Computed values

Calculations on MgScInGa (Pmmm) with r2SCAN meta-GGA yield a density of 5.296 g/cm³, a mean distance to the nearest neighbour of 3.012 Å, a lattice constant a of 4.204 Å, a lattice constant b of 4.315 Å, a lattice constant c of 4.388 Å and a mean distance from the Ga site to its 12 nearest neighbours of 3.042 Å.